{"formula": "tetragonal La-Th-Al compound LaThAl2", "sg": "I-4m2, no. 119", "xc": "DFT (r2SCAN)", "remark": "the magnetic order is undecided", "total magnetic moment per atom [Bohr magnetons per atom]": 0.00}
{"formula": "monoclinic barium zirconium titanium sulfide (Ba2ZrTiS6)", "sg": "P2_1/c, no. 14", "xc": "r2SCAN+rVV10", "total magnetic moment per atom [Bohr magnetons per atom]": 0.00}
{"formula": "orthorhombic calcium copper sulfide (CaCu2S2)", "sg": "Pnnm, no. 58", "xc": "r2SCAN+rVV10", "total magnetic moment per atom [Bohr magnetons per atom]": 0.00}
{"formula": "orthorhombic V2BC", "sg": "Cmcm, no. 63", "xc": "DFT (r2SCAN)", "total magnetic moment per atom [Bohr magnetons per atom]": 0.00}
{"formula": "trigonal terbium copper telluride (TbCuTe2)", "sg": "P3m1, no. 156", "xc": "DFT (r2SCAN)", "remark": "4f moments left out", "total magnetic moment per atom [Bohr magnetons per atom]": 0.00}
{"formula": "triclinic lithium perchlorate", "sg": "P-1, no. 2", "xc": "r2SCAN+rVV10", "total magnetic moment per atom [Bohr magnetons per atom]": 0.00}
{"formula": "TeF4", "sg": "P212121", "xc": "DFT (r2SCAN)", "total magnetic moment per atom [Bohr magnetons per atom]": 0.00}
{"formula": "triclinic calcium lutetium fluoride (Ca2LuF7)", "sg": "P-1, no. 2", "xc": "DFT (r2SCAN)", "total magnetic moment per atom [Bohr magnetons per atom]": 0.00}
{"formula": "L12 ScIr3", "sg": "Pm-3m", "xc": "DFT (PBE)", "total magnetic moment per atom [Bohr magnetons per atom]": 0.00}
{"formula": "tetragonal sodium manganese fluoride (NaMn2F5)", "sg": "P-42m, no. 111", "xc": "DFT (r2SCAN)", "total magnetic moment per atom [Bohr magnetons per atom]": 0.00}
{"formula": "Cs3YF6", "sg": "I4/mmm", "xc": "r2SCAN+rVV10", "total magnetic moment per atom [Bohr magnetons per atom]": 0.00}
{"formula": "TlMnO(OH)3", "sg": "P-1", "xc": "r2SCAN+U+rVV10", "total magnetic moment per atom [Bohr magnetons per atom]": 0.00}